Computed values

Task: estimate the r2SCAN result for the v(Hf)-Si(Hf) associate in zircon-type HfSiO4.
Answer: metastable transition level above valence band (-2/-3) 0.92 eV

Q: What does HSE06 give for Be on In's site next to a vacancy of In in zinc-blende InP (F-43m) (remark: Be_In–v_In can rearrange into a lower defect)?
A: The metastable transition level above valence band (-1/-2) is 0.75 eV, the metastable transition level below conduction band (-1/-2) is 0.60 eV, the metastable transition level above valence band (-2/-3) is 1.00 eV and the metastable transition level below conduction band (-2/-3) is 0.35 eV.

Task: estimate the PBE0 result for Mg on Zn's site next to S on O's site in wurtzite ZnO (P63mc).
Answer: metastable transition level above valence band (+2/+1) 0.49 eV and metastable transition level above valence band (+1/0) 0.37 eV

Q: What does r2SCAN give for the H(i)-As(Si) associate in 4H-SiC?
A: The metastable transition level above valence band (+2/+1) is 1.48 eV and the metastable transition level above valence band (+1/0) is 0.43 eV.